Calculated properties

According to r2SCAN+rVV10 with HSE06 band edges, a lanthanum substitutional on lead (La_{Pb}) in alpha-lead(II) oxide (in the growth that favours it most) (remark: further charges may be stable) has a formation energy at the VBM for charge state 0 of 2.06 eV.
According to r2SCAN with HSE06 band edges, interstitial Sn in rutile SnO2 (space group P42/mnm) (in the growth that favours it most) (remark: further charges may be stable) has a formation energy at the VBM for charge state +4 of -4.90 eV, a formation energy at the VBM for charge state +3 of -2.42 eV, a formation energy at the VBM for charge state +1 of 3.02 eV and a formation energy at the VBM for charge state 0 of 5.83 eV.
At the r2SCAN with HSE06 band edges level, Te vacancy in CaTe2O5 (space group P21/c) (site 4e at 0.26 0.68 0.22, in the growth that favours it most) shows a formation energy at the VBM for charge state +3 of 1.51 eV, a formation energy at the VBM for charge state +1 of 2.95 eV, a formation energy at the VBM for charge state 0 of 4.09 eV, a formation energy at the VBM for charge state -1 of 6.28 eV, a formation energy at the VBM for charge state -3 of 10.94 eV and a formation energy at the VBM for charge state -4 of 13.53 eV.
According to r2SCAN with HSE06 band edges, a silicon substitutional on antimony (Si_{Sb}) in AgK2Sb3O9 (space group No. 201) (in the growth that favours it most) (remark: further charges may be stable) has a formation energy at the VBM for charge state 0 of 3.24 eV and a formation energy at the VBM for charge state -1 of 4.84 eV.
According to r2SCAN with HSE06 band edges, an interstitial titanium atom (Ti_{i}) in m-hafnium oxide (in the growth that favours it most) has a formation energy at the VBM for charge state +4 of -9.98 eV, a formation energy at the VBM for charge state +3 of -7.70 eV, a formation energy at the VBM for charge state +2 of -4.60 eV, a formation energy at the VBM for charge state 0 of 4.05 eV, a formation energy at the VBM for charge state -1 of 9.00 eV and a formation energy at the VBM for charge state -2 of 14.32 eV.
At the r2SCAN with HSE06 band edges level, a copper vacancy (V_{Cu}) in Sn3Zn3Cu6Se4S8 (space group No. 8) (site 4b at 0.16 0.25 0.33, in the growth that favours it most) shows a formation energy at the VBM for charge state 0 of 0.84 eV and a formation energy at the VBM for charge state -1 of 0.89 eV.
According to r2SCAN with HSE06 band edges, a europium substitutional on mercury (Eu_{Hg}) in ZnHg2S3 (space group No. 36) (in the growth that favours it most) has a formation energy at the VBM for charge state +1 of 0.56 eV, a formation energy at the VBM for charge state 0 of 0.78 eV and a formation energy at the VBM for charge state -1 of 2.95 eV.
According to r2SCAN+rVV10 with HSE06 band edges, an oxygen substitutional on sulfur (O_{S}) in hafnium trisulfide (space group No. 63) (site 4c at 0 0.72 0.25, in the growth that favours it most) has a formation energy at the VBM for charge state 0 of 1.33 eV, a formation energy at the VBM for charge state -1 of 3.22 eV and a formation energy at the VBM for charge state -2 of 4.79 eV.
According to r2SCAN with HSE06 band edges, interstitial hydrogen (H_{i}) in calcium acid pyrophosphate (space group No. 15) (in the growth that favours it most) has a formation energy at the VBM for charge state +1 of -2.49 eV.
At the r2SCAN+rVV10 with HSE06 band edges level, S vacancy in PdGeS3 (space group C2/m) (site 4i at 0.42 0 0.71, in the growth that favours it most) shows a formation energy at the VBM for charge state 0 of 1.47 eV, a formation energy at the VBM for charge state -1 of 3.20 eV and a formation energy at the VBM for charge state -2 of 5.29 eV.
At the r2SCAN with HSE06 band edges level, a chlorine substitutional on oxygen (Cl_{O}) in BaGeOF4 (space group No. 57) (in the growth that favours it most) shows a formation energy at the VBM for charge state 0 of 4.02 eV and a formation energy at the VBM for charge state -1 of 8.36 eV.
According to r2SCAN+rVV10 with HSE06 band edges, Te vacancy in K2Te3 (space group Pnma) (site 4c at 0.24 0.25 0.79, in the growth that favours it most) (remark: further charges may be stable) has a formation energy at the VBM for charge state 0 of 0.70 eV, a formation energy at the VBM for charge state -1 of 1.81 eV and a formation energy at the VBM for charge state -2 of 2.77 eV.